Computed values

1. AgInS4Zn2(101) surface [I-42m]: the study of adsorption in HSE06+D4 (starting from r²SCAN's structures) adsorption energy of CO by HSE06+D4 -0.51 eV